Computed values

Task: estimate the r²SCAN result for Nb8RhSi2Sb4 [I-42m].
Answer: ΔE_f -0.54 eV atom⁻¹

Q: What does r²SCAN give for orthorhombic KTm2Cu3Se5 [Cmcm]?
A: The K 3p electron count per atom (filled states) is 6.0, the occupied K 3p band center relative to the valence band maximum is -14.31 eV, the Tm 5d electron count per atom (filled states) is 2.0, the Cu 3d electron count per atom (filled states) is 9.8, the occupied Cu 3d band center relative to the valence band maximum is -2.11 eV and the Se 4p electron count per atom (filled states) is 4.8.

Task: estimate the r2SCAN shifted to the HSE06 gap result for orthorhombic K2Ag2SiS4 [Fddd].
Answer: refractive index n along [100] at λ = 589 nm 2.25, refractive index along the b axis at 589 nm 2.18 and refractive index along the c axis at 589 nm 2.22

Q: What does r²SCAN give for PtRhO4 [P2/m]?
A: The absolute local spin moment on Rh including SOC is 0.37 μB and the net spin moment with SOC is 0.97 μB per formula unit.

Q: What does r2SCAN0 give for Sr16AuZr7O32 [P-1] (remark: the magnetic order is undecided)?
A: The maximum atomic magnetic moment μ_max is 0.42 μB and the magnetisation μ_0M is 0.01 T.

Q: What does r2SCAN+rVV10 give for tetragonal KPuSe4 [P4/nbm]?
A: The magnetic moment is 0.00 μB/atom.

Q: What does r2SCAN+rVV10 give for orthorhombic KZnNpS3 [Cmcm]?
A: The width of the fully spin-polarized energy window below the VBM is 2.29 eV and the conduction band edge splitting ΔE_c between spin channels is 0.30 eV.

Q: What does r²SCAN give for tetragonal Y2ZrInO [P4/mmm]?
A: The product of resistivity and electron mean free path along the least favourable axis is 20.5 ×10⁻¹⁶ Ω m².

Task: estimate the r2SCAN+SOC result for the (100) facet of monoclinic Zr3W3N4 [C2] (11.8 Å thin film).
Answer: density of states within about 0.2 eV of the Fermi energy 0.433 states/eV per atom

Q: What does r²SCAN give for monoclinic Tl2Cu3RuF12 [C2/m]?
A: The absolute local spin moment on Cu including SOC is 0.76 μB, the absolute local spin moment on Ru including SOC is 1.17 μB and the net spin moment with SOC is 2.99 μB per formula unit.

Task: estimate the r2SCAN+rVV10 result for monoclinic RbNaPu2Cl8 [P2/m].
Answer: absolute local spin moment on Pu including SOC 4.51 μB

Q: What does HSE06 give for monoclinic Zn7S4TeSe2 [Cm]?
A: The ΔE_f is -0.87 eV atom⁻¹.

Task: estimate the r²SCAN result for orthorhombic ZrSnO4 [Cmmm].
Answer: average voltage vs. Li down to 1.5 V 1.82 V, gravimetric Li capacity (1.5 V lower cut-off) 326 mAh/g, volumetric change when discharged against lithium to a 1.5 V cut-off 56 % and share of the capacity that could be charge-compensated by complete reduction of tin 100 %

Q: What does r2SCAN+D4 give for rhombohedral Hg5Bi2 [R-3m]?
A: The mass per unit volume is 12.64 g/cc, the formation energy with respect to competing phases is 94 meV atom⁻¹ and the N(E_F) is 0.36 per eV per atom.

Task: estimate the r²SCAN result for Mn2Co4NiSiB2 [P4/mbm].
Answer: mean atomic volume 9.9 Å3/atom

Task: estimate the r2SCAN+rVV10 with HSE06 band edges result for a film of ZrNi3(0001) [P63/mmc] on TiO2(101) [P42/mnm] (remark: this method failed a lab check: a barrier's change between two metals on one substrate).
Answer: Schottky barrier height for electrons 0.43 eV and Schottky barrier height for holes 2.94 eV

Q: What does r²SCAN give for hexagonal Ca4OCl6 [P63mc] (remark: signs depend on the cell's orientation)?
A: The electro-optic coefficient r51 is -0.77 pm/V, the electro-optic coefficient r33 is -0.26 pm/V and the electro-optic coefficient r13 is -0.13 pm/V.

Task: estimate the r²SCAN result for cubic VIr7 [Fm-3m].
Answer: reflectivity for light of wavelength 450 nm 72 %, reflectivity for light of wavelength 550 nm 71 %, reflectivity for light of wavelength 633 nm 71 % and reflectivity for light of wavelength 650 nm 71 %

Q: What does r²SCAN give for orthorhombic Y6Co2Te [Immm]?
A: The magnetic moment is 0.00 μB/atom.

Q: What does HSE06 give for tetragonal BaYCuCoO5 [P4mm]?
A: The high-frequency relative permittivity is 5.05, the refr. index is 2.25, the birefringence is 0.130, the sub-bandgap reflectance is 0.148 and the electronic polarizability is 15.6 Å³ per formula unit.

Q: What does r²SCAN give for orthorhombic La2Pd3Ge3 [Pmmn]?
A: The imaginary part of the dielectric constant due to interband transitions at 3 eV is 10 and the imaginary part of the dielectric constant due to interband transitions at 5 eV is 8.4.

Task: estimate the r2SCAN+rVV10 result for InGaAs2(001) [P-4m2] [zincblende (100)] covered by BaHfN2(001) [P4/nmm].
Answer: work of separation W_sep 1.31 J/m2, shortest interfacial contact distance 1.94 Å and dipole potential step across the interface -3.11 eV

Q: What does r²SCAN give for In4Ga5 [I4/mmm]?
A: The density of states at the Fermi level is 0.35 per eV per atom.

Q: What does r2SCAN+rVV10 give for AgInS2(110) [I-42d] covered by AlAs(110) [F-43m]?
A: The ideal work of separation is 1.61 J/m2, the shortest interfacial contact distance is 2.27 Å and the potential energy step across the interfacial dipole layer is -0.06 eV.